Computed values

MnVBr6 (R-3) / r²SCAN+U+rVV10 / net moment 0.75 μB per atom
B2 ruthenium monosilicide / r²SCAN / electron-phonon coupling constant λ 0.159 / electrons' mean free path at 300 K 42.15 nm
MgZnSe2 (R-3m) / GLLB-SC (remark: doubtful) / hole mass (harmonic mean over directions) 0.608 m_e
beta-zinc diphosphate (C2/m) / evGW0 / calculated band gap 7.54 eV
orthorhombic Co2KSe2Br2 (Immm) / r²SCAN+rVV10 / density 5.13 g/cm³ / energy above competing phases 148 meV/atom / cohesive energy 3.48 eV/atom / states at Fermi level 0.26 per eV per atom
orthorhombic ordered InBr0.5I0.5 (Amm2), isolated sheet, 2 ML / HSE06@PBE (remark: doubtful) / surface electron affinity 2.99 eV
HfZr2N3 (I4/mmm) / r²SCAN / density of states within about 0.2 eV of the Fermi level 0.291 states/eV per atom / Drude plasma energy (mean over directions) 7.146 eV / Drude plasma energy (in the basal plane) 8.082 eV / Drude plasma energy (along c) 4.749 eV / resistivity times mean free path, ρλ (mean over directions) 8.860 10⁻¹⁶ Ω m² / resistivity times mean free path, ρλ (in the basal plane) 7.320 10⁻¹⁶ Ω m²
rhombohedral Cr3GaS6 (R3) / r²SCAN / volume 17.4 Å³ per atom
orthorhombic CdLaCsTe3 (Cmcm) / r²SCAN / density 5.17 g/cm³ / energy above competing phases -21 meV/atom / cohesive energy 3.47 eV/atom [experiment: density = 5.404 g/cm³ (orthorhombic, calculated from X-ray cell)]
HfTeSe2 (P21/m) / r²SCAN+rVV10 / density 7.62 g/cm³ / energy above competing phases 107 meV/atom / cohesive energy 4.70 eV/atom
cubic calcium chloride iodide (P213) / r²SCAN, static, by perturbation theory / powder-averaged static d 2.63 pm/V / largest static d for like polarisations 3.59 pm/V
rhombohedral GdRbCs2I6 (R3) / GGA-PBE / energy of formation -1.52 eV per atom